r2SCAN+rVV10 shifted to the HSE06 gap gives C12H12CdN10O2 (P21/c) an onset of direct absorption at 1 per μm of 4.42 eV, a calculated onset above band gap of 0.06 eV, an onset of direct absorption at 10 per μm of 4.58 eV, a direct absorption at 589 nm of 0.00 per μm and an efficiency of an ideal solar cell 0.5 μm thick by direct absorption of 0.0 %.

r2SCAN+rVV10 predicts that CsAgYBr6 (C2, #5) has a nearest neighbours (Ag–Br) of 2.60 Å, a nearest neighbours (Y–Br) of 2.72 Å and a nearest neighbours (Cs–Br) of 3.53 Å.

dielectric-dependent PBE0 predicts that amorphous Zr0.6Sm0.4O1.8 on 4H-SiC (remark: a learned potential made the glass; 4f levels left out) has a calculated insulator gap of 5.752 eV.

SCAN+rVV10 predicts that MnAu2Ga (Fm-3m, #225) (+2.4% [110] uniaxial strain) has a density of states within about 0.2 eV of the Fermi level of 0.354 states/eV per atom, a mean Fermi velocity of 9.359 10⁵ m/s, a spin polarisation near the Fermi level of -19.11 % and a largest spin moment on one atom of 4.119 μB.

r²SCAN predicts that CrRhPd2 (P4/mmm, #123) has an elastic constant (C11) of 261 GPa, an elastic constant (C12) of 146 GPa, an elastic constant (C13) of 155 GPa, an elastic constant (C33) of 268 GPa, an elastic constant (C44) of 112 GPa and an elastic constant (C66) of 105 GPa.

r2SCAN + SOC predicts that Hf2ZrNi4Bi2Sb2 (I-42m, #121) (remark: The undoped crystal's own electrons and holes change the coefficient by 10 μV/K or more up to 10¹⁸ per cm³ at 600 K and up to 10¹⁹ at 900 K, and the second set's often at heavier doping and lower temperature too. Those values, of which some even have their sign reversed, hang on the gap, and on giving electrons and holes the same relaxation time. HSE06 gives these bands a gap of 0.61 eV) has a undoped Seebeck coefficient (a, 300 K) of 488 μV/K, a undoped Seebeck coefficient (a, 600 K) of 213 μV/K, a undoped Seebeck coefficient (a, 900 K) of 67 μV/K, a undoped Seebeck coefficient (c, 300 K) of -1126 μV/K, a undoped Seebeck coefficient (c, 600 K) of -621 μV/K and a undoped Seebeck coefficient (c, 900 K) of -399 μV/K.

PBEsol+D3(BJ) gives Se substituting for O (site 2 of 3) in CaMg3C4O12 (R32) (1 in 24) a calculated widest gap near the Fermi level of 3.062 eV and a calculated gap between filled and empty levels of 3.062 eV.

r²SCAN gives Hf2ZrTiN (P4/mmm) a field gradient Vzz (Hf) of -28.4 ×10²¹ V/m², a field gradient's asymmetry (Hf) of 0.09, a quadrupole coupling size (Hf) of 2318 MHz, a highest NQR line (Hf) of 496 MHz, a field gradient Vzz (Zr) of 3.12 ×10²¹ V/m² and a field gradient's asymmetry (Zr) of 0.00.

HSE06 predicts that kotulskite (PdTe) (P63/mmc) (+0.5% biaxial strain in the (0001) plane) has a lowest optical phonon at the zone centre (negative if imaginary) of 73.54 cm⁻¹.

r2SCAN with HSE06 band edges gives an YGe contact to AlGaN2 (10-10) (remark: this method failed its lab check) an electron barrier of 1.51 eV and a hole barrier of 2.68 eV.

PET-OMat-S (machine-learned potential) gives BaSrCuAg (F-43m, #216) a lowest optical phonon at the zone centre (negative if imaginary) of 49.05 cm⁻¹.

r2SCAN + SOC gives Ca3Al2Ge2 (Immm) (remark: The undoped crystal's own electrons and holes change the coefficient by 10 μV/K or more up to 10²¹ per cm³ at 300 K, up to 10²¹ at 600 K and up to 10²¹ at 900 K, and the second set's often at heavier doping and lower temperature too. Those values, of which some even have their sign reversed, hang on the overlap, and on giving electrons and holes the same relaxation time. r2SCAN can close a real gap. HSE06 gives these bands no gap) a undoped conductivity over relaxation time (a, 300 K) of 210 ×10¹⁸ per Ω m s, a undoped conductivity over relaxation time (a, 600 K) of 200 ×10¹⁸ per Ω m s, a undoped conductivity over relaxation time (a, 900 K) of 200 ×10¹⁸ per Ω m s, a undoped conductivity over relaxation time (b, 300 K) of 200 ×10¹⁸ per Ω m s, a undoped conductivity over relaxation time (b, 600 K) of 200 ×10¹⁸ per Ω m s and a undoped conductivity over relaxation time (b, 900 K) of 200 ×10¹⁸ per Ω m s.

r2SCAN+rVV10 gives CsRb2AlSb2 (Ibam, #72) a formation energy of -0.6 eV per atom.

r2SCAN+rVV10 predicts that CaSn2Cl6 (P21/c, #14) has a field gradient Vzz (Ca) of 2.36 ×10²¹ V/m², a field gradient's asymmetry (Ca) of 0.28, a quadrupole coupling size (Ca) of 2.33 MHz, a highest NQR line (Ca) of 0.496 MHz, a field gradient Vzz (Sn) of -8.82 ×10²¹ V/m² and a field gradient's asymmetry (Sn) of 0.12.

r²SCAN gives Ca3Au4Ga7 (C2/m, #12) a volume of 20 Å³ per atom.

r²SCAN gives PdGeS (Pca21) (at 600 K) a median free path (heat carriers) of 54 nm, a median speed (heat carriers) of 2.7 km/s and a median lifetime (heat carriers) of 16 ps.

r²SCAN predicts that Mg3InGaO6 (R3m, #160) has a hole mass (in the ab plane) of 1.6 m_e.

r2SCAN + SOC predicts that holes in NaCa4(BO3)3 (Ama2) (remark: The holes are so heavy that they may hop rather than move in bands, which the calculation assumes) has a Seebeck coefficient at 900 K (doping 1e+18 per cm³) of 783 μV/K, a Seebeck coefficient at 900 K (doping 1e+19 per cm³) of 585 μV/K, a Seebeck coefficient at 900 K (doping 1e+20 per cm³) of 386 μV/K and a Seebeck coefficient at 900 K (doping 1e+21 per cm³) of 182 μV/K.

rigid-ion Morse (force field) gives spinel nickel germanate (-2% equibiaxial strain in (001)) a lowest optical phonon at the zone centre (negative if imaginary) of 153.4 cm⁻¹.

r²SCAN predicts that CsRb2K(TeO3)2 (P321) has a field gradient Vzz (Cs) of -13.8 ×10²¹ V/m², a field gradient's asymmetry (Cs) of 0.00, a quadrupole coupling size (Cs) of 1.15 MHz, a highest NQR line (Cs) of 0.246 MHz, a field gradient Vzz (Rb) of 2.52 ×10²¹ V/m² and a field gradient's asymmetry (Rb) of 0.00.

r²SCAN gives Sc6AuAl5 (Cmmm, #65) a permittivity at 633 nm (ε1) of -1.7 and a permittivity at 633 nm (ε2) of 24.

r²SCAN predicts that copper(I) cyanide (CuCN) (P6mm, #183) ((11-20) biaxial strain, ε∥ = +2.4%, ε⊥ = 0) has a mean distance to the nearest neighbour of 1.400 Å, a shortest distance from N to its first shell of neighbours of 1.169 Å and a longest distance from N to its first shell of neighbours of 1.169 Å.

r2SCAN+rVV10 predicts that P4/nmm PrOBr (001) covered by P41212 TeO2 (101) has a work of separation of 0.247 J/m², a shortest distance across of 3.24 Å and an interface dipole of -0.0377 eV.

HSE06 predicts that LiAlGe5 (C2, #5) has a calculated band gap of 0.9 eV.

r²SCAN gives Rb2PtO2 (Immm, #71) a volume of 18 Å³ per atom.

r²SCAN predicts that the (100) surface plane of NaAg15Cd8Si8S32 (P1, #1) has a surface energy of 0.3 J/m².

r²SCAN gives SrCu4Zn8 (I4/mmm) an interband ε2 (3 eV) of 10 and an interband ε2 (5 eV) of 4.4.

r2SCAN+rVV10 predicts that Ta2Sb2S7 (Imm2, #44) has a field gradient Vzz (Sb) of -21.3 ×10²¹ V/m², a field gradient's asymmetry (Sb) of 0.45, a quadrupole coupling size (Sb) of 279 MHz and a highest NQR line (Sb) of 80.8 MHz.

HSE06 with r2SCAN's spin-orbit shift predicts that CdCl2 on HfS2 has a calculated lower sheet's gap of 2.01 eV and a calculated upper sheet's gap of 5.39 eV.

r2SCAN+rVV10 gives melt-quenched amorphous Zr-Ba-O (cation ratio Zr:Ba = 83:17) (remark: a learned potential made the glass) a density of 5.347 g/cm³, a Young's modulus of 108.058 GPa, a mean coordination of the cations of 6.467, a mean bond length of 2.262 Å and a formation energy of -3.611 eV/atom.

r²SCAN predicts that Y3Ru2Pt (P4/mmm, #123) has an absorption of a small sphere in water (400 to 700 nm) of 20 μm²/μm³ and an absorption of a small sphere in water (700 to 1350 nm) of 5.4 μm²/μm³.

vdW-DF3-opt2 predicts that GaSbS4 (P2/m, #10) has a density of 4.20 g/cm³ and an energy above competing phases of 123 meV/atom.